MACE-MPA-0 (machine-learned potential) predicts that Be2Hg2ZnS5 (I-4m2) has a cell volume of 399.0 Å³ and a number of atoms in the cell of 20.